First-principles data

Ge1 H6 K2 (space group Fm-3m, cubic) was studied in mBEEF, where its unit-cell volume (Z = 4) equals 518.4 Å³.